DFT results

compound, space group, system, functional, remark, Seebeck coefficient at 300 K and a carrier concentration of 1e+18 cm⁻³ [μV/K], Seebeck coefficient at 300 K and a carrier concentration of 1e+19 cm⁻³ [μV/K], Seebeck coefficient at 300 K and a carrier concentration of 1e+20 cm⁻³ [μV/K], Seebeck coefficient at 300 K and a carrier concentration of 1e+21 cm⁻³ [μV/K]
Ba2SrTi2O7, I4/mmm, holes, r2SCAN with spin–orbit coupling, -, 793, 594, 396, 198
ZnSrAsF, P4/nmm, holes in the valence band, r2SCAN with spin–orbit coupling, "The undoped crystal's own electrons and holes change the coefficient by 10 μV/K or more up to 10¹⁸ per cm³ at 900 K, and the second set's often at heavier doping and lower temperature too. Those values hang on the gap, and on giving electrons and holes the same relaxation time. r2SCAN usually makes a gap too narrow. HSE06 gives these bands a gap of 1.42 eV", 522, 328, 165, 55
Ga2MoO6, P42/mnm, electrons, HSE06 with spin–orbit coupling, -, -467, -273, -106, -29
Ag3P11, Cm, holes in the valence band, r2SCAN with spin–orbit coupling, "The undoped crystal's own electrons and holes change the coefficient by 10 μV/K or more up to 10¹⁸ per cm³ at 900 K, and the second set's often at heavier doping and lower temperature too. Those values hang on the gap, and on giving electrons and holes the same relaxation time. r2SCAN usually makes a gap too narrow. HSE06 gives these bands a gap of 1.44 eV", 377, 190, 59, 29